Simulation summary

- Au2 Bi1 In2 Ni2 Sb1 (Pm): r²SCAN average Au-site bond length (8 nearest neighbors) 2.783 Å